formula	symmetry	method	result
Cu6CdO8	Fm-3m, cubic	r²SCAN	cell volume V 764.4 Å³; number of atoms in the cell 60
InGaSeTe	C2	MACE-MPA-0 (machine-learned potential)	cell volume V 499.2 Å³; number of atoms in the cell 16; volume per atom 31.20 Å³
rock-salt LiBr	-	r2SCAN+rVV10	cell volume V 161.0 Å³; number of atoms in the cell 8; volume per atom 20.12 Å³
SrRu2O6	P-31m, trigonal	HSE	cell volume V (9 atoms) 122.3 Å³; volume per atom 13.59 Å³
V2WMo2C5	R-3m	MACE-MPA-0 (machine-learned potential)	cell volume V (hexagonal axes) 297.6 Å³; number of formula units Z 3
Ba(ClO4)2	Fddd	r²SCAN	cell volume V (88 atoms) 1227 Å³
Ti2RuC	P63/mmc, hexagonal	PET-OMat-S (machine-learned potential)	cell volume V 102.4 Å³; number of formula units Z 2
Bi2SbS2	C2/m, monoclinic	r²SCAN	cell volume V 582.2 Å³; number of atoms in the cell 20; volume per atom 29.11 Å³